DFT results

* LaPt2B2C (I4/mmm): BLYP unit cell volume 172.0 Å³, number of formula units Z 2
* Ga13As5O32 (P-1): r2SCAN+rVV10 volume of the unit cell 501.5 Å³, number of formula units Z 1, volume per atom 10.03 Å³